Computed values

Q: What does PBEsol give for the Li_Au defect (10-fold site) in SnCuAu2 in R3m (on 1 of 16 sublattice sites)?
A: The substitution energy is -0.54 eV.

Q: What does r²SCAN give for Sb substituting for Zn (site 5 of 5) in Mg3Zn5S5Te3 in P3m1 (1 in 15)?
A: The substitution energy is 2.76 eV.

Q: What does PET-OMat-S (machine-learned potential) give for the Cd_Sb defect in Nb5Ge2Sb in Fmmm (on 1 of 4 sublattice sites)?
A: The substitution energy is 1.20 eV.

Q: What does r²SCAN give for the F_C defect (6-fold site) in rhombohedral aluminum carbide in R-3m (on 1 of 21 sublattice sites)?
A: The substitution energy is -0.68 eV.

Q: What does r²SCAN give for the Nb_Cr defect in chromyl fluoride (CrO2F2) in P21/c (on 1 of 8 sublattice sites) (remark: doubtful: it includes the strain energy of another functional's geometry)?
A: The substitution energy is -1.49 eV.

Task: estimate the PBEsol result for the Sr_Ba defect in GaZnBa in P63/mmc (on 1 of 8 sublattice sites).
Answer: substitution energy -0.07 eV

Task: estimate the PBEsol result for the Fe_Pt defect (11-fold site) in diplatinum silicide (Pt2Si) in P31m (on 1 of 18 sublattice sites).
Answer: substitution energy 0.83 eV

Q: What does r²SCAN give for the Li_Nb defect in Au2Nb in P6/mmm (on 1 of 9 sublattice sites) (remark: doubtful)?
A: The substitution energy is -0.07 eV.

Task: estimate the TM result for the Ge_C defect (next to 3 Mo and 1 Ta) in MoTaSiC3 in P3m1 (on 1 of 12 sublattice sites) (remark: doubtful: it includes the strain energy of another functional's geometry).
Answer: substitution energy 0.68 eV

Task: estimate the PBEsol result for the Bi_Ge defect (site 2 of 4) in SnGe2Se2Te in P3m1 (on 1 of 12 sublattice sites).
Answer: substitution energy 0.35 eV

Task: estimate the HSE06 result for the Ta_Zr defect (14-fold site) in AlZr3N in Cmcm (on 1 of 18 sublattice sites).
Answer: substitution energy 0.77 eV

Task: estimate the PBEsol result for As substituting for Se (site 2 of 2) in Ca2MgSe3 in Immm (1 in 15).
Answer: substitution energy 2.85 eV

Task: estimate the r²SCAN result for In substituting for Sc in ScTe in P63/mmc (1 in 16).
Answer: substitution energy 2.20 eV

Q: What does PBEsol give for the Ag_Pt defect in Al2NiPt in I-4m2 (on 1 of 9 sublattice sites) (remark: doubtful)?
A: The substitution energy is 1.87 eV.

Task: estimate the HSE06 result for the Bi_Te defect (site 3 of 7) in Zn4Cd3Te7 in P1 (on 1 of 14 sublattice sites) (remark: doubtful).
Answer: substitution energy 2.22 eV

Q: What does HSE06 give for the Hf_Sn defect in CZTSe (Cu2ZnSnSe4) in I-42m (on 1 of 5 sublattice sites)?
A: The substitution energy is -2.15 eV.

Task: estimate the r²SCAN+SOC result for the Ti_Si defect in tantalum disilicide (TaSi2) in P3112 (on 1 of 18 sublattice sites).
Answer: substitution energy 0.80 eV

Task: estimate the LDA result for the As_Bi defect in Bi2Sb2Te3 in R-3m (on 1 of 8 sublattice sites) (remark: doubtful: it includes the strain energy of another functional's geometry).
Answer: substitution energy 0.13 eV

Q: What does LDA give for Pb substituting for As (5-fold site) in LaAs5 in P21/m (1 in 30) (remark: doubtful: it includes the strain energy of another functional's geometry)?
A: The substitution energy is 0.55 eV.

Task: estimate the r²SCAN+D3(BJ)-ATM result for the Hg_Ag defect (8-fold site) in AlZnAg2F7 in Imma (on 1 of 8 sublattice sites).
Answer: substitution energy 0.82 eV

Q: What does HSE06 give for Si substituting for Ge in Cu2CdGeS4 in I-42m (1 in 4) (remark: doubtful: it includes the strain energy of another functional's geometry)?
A: The substitution energy is -0.94 eV.

Q: What does PBEsol give for the In_Pd defect (12-fold site) in Ni2PdGe2 in P1 (on 1 of 6 sublattice sites)?
A: The substitution energy is 1.67 eV.

Task: estimate the PBEsol+D3(BJ) result for the Bi_As defect (site 3 of 5) in Ga4In4P3As5 in Pm (on 1 of 10 sublattice sites) (remark: doubtful: it includes the strain energy of another functional's geometry).
Answer: substitution energy 1.06 eV

Q: What does PBEsol give for the In_Ga defect in GaRhY in Pnma (on 1 of 8 sublattice sites)?
A: The substitution energy is 0.55 eV.

Q: What does PET-MAD-S 1.6 (machine-learned potential) give for the Au_Rh defect (site 2 of 2) in RhNb in P2/m (on 1 of 12 sublattice sites)?
A: The substitution energy is 0.63 eV.

Task: estimate the LDA result for In substituting for Sn (4-fold site) in Ca2Pt4ZnSn3 in C222 (1 in 9) (remark: doubtful: it includes the strain energy of another functional's geometry).
Answer: substitution energy 0.18 eV

Task: estimate the r²SCAN result for the P_S defect in GaCuMg2S4 in I-42m (on 1 of 16 sublattice sites).
Answer: substitution energy 2.50 eV

Task: estimate the PET-OMat-S (machine-learned potential) result for the Ag_Mg defect in MgK2C2O6 in R-3m (on 1 of 4 sublattice sites).
Answer: substitution energy 5.71 eV

Q: What does HSE06 give for Bi substituting for Sn in Ta6CoSn2 in P31m (1 in 6) (remark: doubtful: it includes the strain energy of another functional's geometry)?
A: The substitution energy is 1.24 eV.

Task: estimate the HSE06 result for S substituting for O in La4O in R-3m (1 in 7) (remark: doubtful: it includes the strain energy of another functional's geometry).
Answer: substitution energy 1.17 eV

Task: estimate the HSE06 result for Ge substituting for Re in ReSTe in F-43m (1 in 16) (remark: doubtful: it includes the strain energy of another functional's geometry).
Answer: substitution energy 1.99 eV

Q: What does vdW-DF2 give for the Ir_Pt defect (site 1 of 7) in Al5Pt11 in P2/m (on 1 of 22 sublattice sites) (remark: doubtful: it includes the strain energy of another functional's geometry)?
A: The substitution energy is 0.57 eV.